Calculations on Mg3Pd13 (space group Amm2) with r²SCAN yield a number of electrons in occupied 4d states per Pd atom of 9.4 and a mean energy of the filled palladium 4d states measured from the Fermi level of -2.48 eV.
With r²SCAN, we obtain for the (001) surface of Mn3NiIr4 (space group Pmmm) (ending in MnIr over MnIr and NiIr and, on the other side, ending in MnIr over NiIr) a γ_avg of 2.85 J m⁻² and an isotropic part of the mean tensile surface stress of 1.9 N/m.
With r²SCAN, we obtain for Ru2MoGa (space group Fm-3m) a CIELAB lightness L* of 81, an a* of 0.00, a CIELAB b* (+ yellow, − blue) of -4 and a C* of 4.
Calculations on Mg5IrPd4 (space group P4/mmm) with r²SCAN yield an Ir 5d partial density of states at the Fermi level per eV per Ir atom of 0.24 and a Pd 4d partial density of states at the Fermi level per eV per Pd atom of 0.14.
Calculations on Cs3Bi2Br6Cl3 (space group P-3m1) with HSE06 yield a calculated smallest valence-to-conduction band separation at the same k-point of 3.34 eV, a calculated fundamental gap including spin–orbit effects of 2.41 eV and a calculated direct gap Eg,dir with spin-orbit coupling included of 2.57 eV.
With r2SCAN+rVV10, we obtain for Zr(CO3)2 (space group Pbcn) a D_calc of 2.77 g cm⁻³, an energy above the lowest-energy combination of other phases of 37 meV atom⁻¹ and a cohesive energy of 6.43 eV atom⁻¹.
Calculations on Ca2PtRhSi2 (space group P21/m) with rSCAN yield a D(E) averaged from about 0.4 eV below to about 0.4 eV above EF of 0.525 states/eV per atom.
Calculations on the (001) surface of Mn2FeWO6 (space group P1) (ending in Fe over 3 O, from the bulk band edges) with HSE06 yield an E_vac − E_VBM of 5.03 eV.
With r2SCAN with HSE06 band edges, we obtain for S_Se in RhSbSe (space group P213) (in the growth that favours it most) a defect formation energy ΔHD,q (q = 0, EF = EV) of 0.12 eV.
Calculations on BiNi2InO6 (space group R3) with r2SCAN+U yield a spontaneous polarisation of 87.2 μC/cm², an upper limit of the energy barrier to polarisation reversal of 225 meV atom⁻¹, an upper limit on the depth of the polar energy well of 70.6 meV atom⁻¹, an intrinsic coercive field Ec (upper bound) of 119 MV/cm and an energy of the nonpolar reference structure relative to the polar phase of 70.6 meV atom⁻¹.
With r²SCAN, we obtain for Ag4Au2TaNbS8 (space group P-4m2) an average volume per atom of 27.3 Å3/atom.
With MS2, we obtain for Pb2FeTaO6 (space group P4/mmm) (remark: not the ground state; doubtful) an optical reflectance for 589 nm light of 26.24 %, a n at 589 nm of 3.096, an extinction coefficient at 589 nm of 0.107, a n at 193 nm of 2.001 and an extinction coefficient at 193 nm of 1.909.